Computed values

r²SCAN gives NiCr₂SnO₆ [R3] a net moment of 0.40 μB/atom. r2SCAN+rVV10 gives C16H6Cl2N4 [P21/c] a mean electron mass of 3.90 m_e. PET-OMAD-S+D3(BJ) (machine-learned potential) gives ordered CdSe₀.₆Te₀.₄ [Imm2] a lowest optical phonon at the zone centre (negative if imaginary) of 26.10 cm⁻¹. HSE gives NaEuBO₃ [C2/m] a calculated least direct gap of 2.30 eV. GGA-PBEsol gives CdBe₄SSe₄ [R3m] an energy of formation of -0.71 eV/atom. HSE predicts that the (110) face of Mg₃ZnIn [C2/m] (film thickness 8.1 Å) (remark: doubtful) has a density of states within about 0.2 eV of the Fermi level of 0.273 states/eV per atom. r2SCAN+rVV10 gives KInZrCl₆ [P-31c] an energy above hull of 53 meV/atom, a cohesive energy of 3.89 eV/atom and a density of 2.72 g/cm³. r²SCAN gives Na3Ca3AlP4 [P63mc] (at 600 K) a lattice thermal conductivity of 1.1 W/(m K), an isotopically pure lattice thermal conductivity of 1.1 W/(m K), a lattice thermal conductivity in 100 nm grains of 1.0 W/(m K), a lattice thermal diffusivity of 0.64 mm²/s, an isochoric heat capacity of 1.75 MJ/(m³ K) and a heat capacity weighted anharmonic linewidth percent of frequency of 6.1.